Simulation summary

monoclinic Al2V2O7 (space group C2/c); r2SCAN+U; conventional cell volume: 502.0 Å³; number of atoms in the cell: 44
cubic CuSeS (space group P213); DFT (r2SCAN); conventional cell volume: 211.9 Å³; number of atoms in the cell: 12
cubic RuGa4 (space group Im-3m); r2SCAN+rVV10; cell volume: 182.7 Å³; number of formula units Z: 2
SiP (space group R-3m); DFT-LDA; conventional cell volume (hexagonal axes, 12 atoms): 233.9 Å³
Zr2TiO4 (space group Fmmm); SevenNet-l3i5 (machine-learned potential); conventional cell volume: 340.6 Å³; number of atoms in the cell: 28; volume per atom: 12.17 Å³
monoclinic In2NbO5 (space group Pc); DFT (r2SCAN); unit cell volume: 875.5 Å³; number of formula units Z: 8
LiRh3B (space group Pm-3m); DFT (r2SCAN); cell volume (Z = 1): 66.05 Å³
rhombohedral Ca3Al2Te6 (space group R3); PET-OMAD-S (machine-learned potential); conventional cell volume (hexagonal axes, 33 atoms): 1210 Å³
CuB2SiO6 (space group R-3); GAM; unit cell volume (hexagonal axes, Z = 3): 260.1 Å³; volume per atom: 8.671 Å³
tetragonal Ta2NbC3 (space group I4/mmm); DFT (PBE); volume of the unit cell: 134.6 Å³; number of formula units Z: 2
orthorhombic CaAgGa (space group Imm2); DFT (r2SCAN); unit-cell volume (12 atoms): 262.1 Å³; volume per atom: 21.84 Å³
tetragonal La2O2Te (space group I4/mmm); BEEF-vdW; unit cell volume: 228.9 Å³; number of atoms in the cell: 10; volume per atom: 22.89 Å³
trigonal Ta4W2Ti3 (space group P-3m1); MS0; unit cell volume: 150.4 Å³; number of atoms in the cell: 9
Ga2BO3(BO3) (space group P1); DFT (r2SCAN); unit cell volume: 277.0 Å³; number of formula units Z: 2
tetragonal MgInAlTe4 (space group I-4); PBE0; unit cell volume: 476.3 Å³; number of atoms in the cell: 14
tetragonal NaFeP (space group P4/nmm); PET-OMat-S (machine-learned potential); volume of the unit cell: 96.78 Å³; number of atoms in the cell: 6
tetragonal MnCu2As (space group I41/amd); DFT (PBE); cell volume (Z = 8): 441.9 Å³; volume per atom: 13.81 Å³
monoclinic Rb2HfCl4Br2 (space group C2/m); DFT-LDA (remark: doubtful); volume of the unit cell (Z = 2): 487.5 Å³
Fe2NiCu (space group P4mm); DFT (r2SCAN); unit-cell volume: 45.80 Å³; number of atoms in the cell: 4; volume per atom: 11.45 Å³
cubic LiCd3 (space group Pm-3m); DFT (PBE) (remark: doubtful); unit cell volume: 83.09 Å³; number of atoms in the cell: 4
tetragonal MgTi2Cr (space group P4/mmm); hybrid DFT (HSE06); unit cell volume: 66.97 Å³; number of atoms in the cell: 4
trigonal MgSnCoF6 (space group P312); hybrid DFT (HSE06); cell volume (9 atoms): 126.8 Å³
trigonal BaMgO2 (space group P3121); mBEEF; cell volume V: 203.9 Å³; number of formula units Z: 3
hexagonal ZrNbRuC (space group P-6m2); r2SCAN+SOC; cell volume V: 116.9 Å³; number of formula units Z: 2; volume per atom: 14.62 Å³